| compound | space group | method | result |
|---|---|---|---|
| Rb2NaTcO4 | I-4 | revPBE0 | unit cell volume 310.8 Å³; number of formula units Z 2; volume per atom 19.42 Å³ |
| β-NbRu | - | AM05 | unit cell volume 30.87 Å³; number of atoms in the cell 2 |
| C15 ScNi2 | - | r²SCAN+rVV10 | unit cell volume 317.9 Å³; number of atoms in the cell 24 |
| CoNi3Sn4 | R3, rhombohedral | GGA-PBEsol | unit cell volume (hexagonal axes, Z = 3) 374.3 Å³ |